Ti(0001)/ZrC(001) stack by r2SCAN+rVV10 -> interfacial distance 1.63 Å
Co(0001) on YOF(0001) (rhombohedral oxyfluoride structure) by r2SCAN+rVV10 -> interfacial distance 2.32 Å
Cr(110)/BeO(10−10) stack by r2SCAN+rVV10 -> interfacial distance 2.03 Å
Ta(110)/WC-terminated W2C(110) stack by r2SCAN+rVV10 -> interfacial distance 1.51 Å
CuAu(101) on NaF(001) (rock salt structure) by r2SCAN+rVV10 -> interfacial distance 2.55 Å
Rh(111) on MgTiO3(10−14) (ilmenite structure) by r2SCAN+rVV10 -> interfacial distance 1.70 Å
Nb(110) on ThO2(111) (fluorite structure) by r2SCAN+rVV10 -> interfacial distance 1.58 Å
CuPd(110)/TiC(110) stack by r2SCAN+rVV10 -> interfacial distance 1.72 Å
In(101)/Ca-terminated CaSnO3(010) stack by r2SCAN+rVV10 -> interfacial distance 2.64 Å
Rh(111)/TiO2-terminated SrTiO3(001) stack by r2SCAN+rVV10 -> interfacial distance 2.10 Å
Pt(001)/InTaO4(010) stack by r2SCAN+rVV10 -> interfacial distance 2.04 Å
Mo(110)/β-silicon nitride-structured Si3N4(10−10) stack by r2SCAN+rVV10 -> interfacial distance 1.74 Å
Cr(110)/PbWO4(001) stack by r2SCAN+rVV10 -> interfacial distance 1.35 Å
Mg(0001)/CeO2(111) stack by r2SCAN+rVV10 -> interfacial distance 1.21 Å
Hf(0001)/LiCl(001) stack by r2SCAN+rVV10 -> interfacial distance 1.97 Å
Rh(111)/HfSiO4(101) stack by r2SCAN+rVV10 -> interfacial distance 2.24 Å
Al(111) on BaF2(111) (fluorite structure) by r2SCAN+rVV10 -> interfacial distance 2.12 Å
CuZn(110)/AlN(10−10) stack by r2SCAN+rVV10 -> interfacial distance 2.19 Å
Zr(0001)/SrF2(110) stack by r2SCAN+rVV10 -> interfacial distance 2.52 Å
Be(0001)/AlN(10−10) stack by r2SCAN+rVV10 -> interfacial distance 2.13 Å
Ti(0001)/Hf-terminated SrHfO3(010) stack by r2SCAN+rVV10 -> interfacial distance 1.32 Å
RuAl(110)/Sc2O3(110) stack by r2SCAN+rVV10 -> interfacial distance 2.16 Å
Ir(111) on Al-ended Ti3AlC2(0001) (312 MAX structure) by r2SCAN+rVV10 -> interfacial distance 1.97 Å
Ir(001)/MgWO4(010) stack by r2SCAN+rVV10 -> interfacial distance 2.16 Å